First-principles data

| compound | space group | theory | weighted surface energy of the Wulff shape [J m-2] | largest {hkl} Wulff area fraction [%] | ECS flatness | elongation of the Wulff shape | sphericity Ψ of the equilibrium particle shape | formation energy ΔEf for a 5 nm crystallite [eV atom⁻¹] |
|---|---|---|---|---|---|---|---|---|
| Na2Si2O5 (sodium disilicate) | P2/c, monoclinic | DFT-r2SCAN | 0.45 | 42 | 1.07 | 3.51 | 0.72 | -2.647 |